| compound | space group | method | result |
|---|---|---|---|
| YScGa2N4 | #82 | PET-OMat-S+D3(BJ) (machine-learned potential) | unit-cell volume (Z = 2) 218.5 Å³ |
| Fe2GeSi | Pmn21 | DFT-PBEsol | unit-cell volume 99.43 Å³; number of formula units Z 2 |
| Ta5NbC4 | P4/m | r²SCAN+SOC | unit-cell volume 120.3 Å³; number of formula units Z 1 |
| SrWAs3 | #12 | DFT-r2SCAN | unit-cell volume 545.8 Å³; number of atoms in the cell 20 |